Calculated properties

We ran DFT (r2SCAN) on Ag6CrSiO8 (I41/amd) and found that its rms atomic displacement of silver per Cartesian direction at 298 K is 0.118 Å, its rms atomic displacement of chromium per Cartesian direction at 298 K is 0.091 Å, its rms atomic displacement of silicon per Cartesian direction at 298 K is 0.086 Å and its rms atomic displacement of oxygen per Cartesian direction at 298 K is 0.121 Å. We ran r2SCAN+U on Ca$_{2}$AlMoO$_{6}$ (calcium aluminum molybdenum oxide) (P2$_{1}$/c) and found that its rms atomic displacement of calcium per Cartesian direction at 298 K is 0.081 Å, its rms atomic displacement of aluminum per Cartesian direction at 298 K is 0.060 Å, its rms atomic displacement of molybdenum per Cartesian direction at 298 K is 0.052 Å and its rms atomic displacement of oxygen per Cartesian direction at 298 K is 0.076 Å. We ran r2SCAN+U on Y2Co(SO4)2(TeO3)2 (P-1) and found that its rms atomic displacement of yttrium per Cartesian direction at 298 K is 0.083 Å, its rms atomic displacement of cobalt per Cartesian direction at 298 K is 0.085 Å, its rms atomic displacement of tellurium per Cartesian direction at 298 K is 0.086 Å, its rms atomic displacement of sulfur per Cartesian direction at 298 K is 0.087 Å and its rms atomic displacement of oxygen per Cartesian direction at 298 K is 0.112 Å. When MnAsSe$_{4}$ (C2/m) is calculated with r2SCAN+rVV10, the rms atomic displacement of manganese per Cartesian direction at 298 K is 0.104 Å, the rms atomic displacement of arsenic per Cartesian direction at 298 K is 0.114 Å and the rms atomic displacement of selenium per Cartesian direction at 298 K is 0.113 Å. When Sr$_{4}$(CN$_{2}$)N$_{2}$ (Pnma) is calculated with DFT (r2SCAN), the rms atomic displacement of strontium per Cartesian direction at 298 K is 0.101 Å, the rms atomic displacement of carbon per Cartesian direction at 298 K is 0.116 Å and the rms atomic displacement of nitrogen per Cartesian direction at 298 K is 0.129 Å. We ran DFT (r2SCAN) on BaSr2(PO4)2 (R-3m) and found that its rms atomic displacement of barium per Cartesian direction at 298 K is 0.086 Å, its rms atomic displacement of strontium per Cartesian direction at 298 K is 0.090 Å, its rms atomic displacement of phosphorus per Cartesian direction at 298 K is 0.072 Å and its rms atomic displacement of oxygen per Cartesian direction at 298 K is 0.099 Å. When Mn5B3 (I4/mcm) is calculated with DFT (r2SCAN), the rms atomic displacement of manganese per Cartesian direction at 298 K is 0.054 Å and the rms atomic displacement of boron per Cartesian direction at 298 K is 0.067 Å. When MgPtAsO6 (P-31c) is calculated with DFT (r2SCAN), the rms atomic displacement of magnesium per Cartesian direction at 298 K is 0.077 Å, the rms atomic displacement of platinum per Cartesian direction at 298 K is 0.052 Å, the rms atomic displacement of arsenic per Cartesian direction at 298 K is 0.059 Å and the rms atomic displacement of oxygen per Cartesian direction at 298 K is 0.071 Å. When K$_{2}$PtH$_{4}$ (potassium platinum hydride) (P4$_{2}$/mnm) is calculated with DFT (r2SCAN), the rms atomic displacement of potassium per Cartesian direction at 298 K is 0.160 Å, the rms atomic displacement of platinum per Cartesian direction at 298 K is 0.134 Å and the rms atomic displacement of hydrogen per Cartesian direction at 298 K is 0.206 Å. We ran DFT (r2SCAN) on YRh$_{2}$Si$_{2}$ (yttrium rhodium silicide) (I4/mmm) and found that its rms atomic displacement of yttrium per Cartesian direction at 298 K is 0.072 Å, its rms atomic displacement of rhodium per Cartesian direction at 298 K is 0.059 Å and its rms atomic displacement of silicon per Cartesian direction at 298 K is 0.065 Å. When GeS$_{2}$ (I$\bar{4}$2d) is calculated with DFT (r2SCAN), the rms atomic displacement of germanium per Cartesian direction at 298 K is 0.105 Å and the rms atomic displacement of sulfur per Cartesian direction at 298 K is 0.123 Å. When Cs$_{3}$Fe$_{2}$F$_{9}$ (cesium iron fluoride) (P6$_{3}$/mmc) is calculated with r2SCAN+U, the rms atomic displacement of cesium per Cartesian direction at 298 K is 0.144 Å, the rms atomic displacement of iron per Cartesian direction at 298 K is 0.119 Å and the rms atomic displacement of fluorine per Cartesian direction at 298 K is 0.148 Å. We ran DFT (r2SCAN) on Y$_{4}$GeO$_{8}$ (Pnma) and found that its rms atomic displacement of yttrium per Cartesian direction at 298 K is 0.068 Å, its rms atomic displacement of germanium per Cartesian direction at 298 K is 0.065 Å and its rms atomic displacement of oxygen per Cartesian direction at 298 K is 0.086 Å. When BiAlS3 (P21/c) is calculated with r2SCAN+rVV10, the rms atomic displacement of bismuth per Cartesian direction at 298 K is 0.116 Å, the rms atomic displacement of aluminum per Cartesian direction at 298 K is 0.108 Å and the rms atomic displacement of sulfur per Cartesian direction at 298 K is 0.112 Å. We ran r2SCAN+U on BiNi2BP2O10 (P21/m) and found that its rms atomic displacement of bismuth per Cartesian direction at 298 K is 0.074 Å, its rms atomic displacement of nickel per Cartesian direction at 298 K is 0.073 Å, its rms atomic displacement of boron per Cartesian direction at 298 K is 0.068 Å, its rms atomic displacement of phosphorus per Cartesian direction at 298 K is 0.060 Å and its rms atomic displacement of oxygen per Cartesian direction at 298 K is 0.082 Å. When Na4WO5 (P-1) is calculated with DFT (r2SCAN), the rms atomic displacement of sodium per Cartesian direction at 298 K is 0.114 Å, the rms atomic displacement of tungsten per Cartesian direction at 298 K is 0.072 Å and the rms atomic displacement of oxygen per Cartesian direction at 298 K is 0.084 Å. When Cs2PtCl4 (P4/mmm, No. 123) is calculated with r2SCAN+rVV10, the rms atomic displacement of cesium per Cartesian direction at 298 K is 0.177 Å, the rms atomic displacement of platinum per Cartesian direction at 298 K is 0.144 Å and the rms atomic displacement of chlorine per Cartesian direction at 298 K is 0.169 Å. When KBeP$_{3}$O$_{9}$ (P2$_{1}$2$_{1}$2$_{1}$) is calculated with DFT (r2SCAN), the rms atomic displacement of potassium per Cartesian direction at 298 K is 0.149 Å, the rms atomic displacement of beryllium per Cartesian direction at 298 K is 0.093 Å, the rms atomic displacement of phosphorus per Cartesian direction at 298 K is 0.087 Å and the rms atomic displacement of oxygen per Cartesian direction at 298 K is 0.116 Å.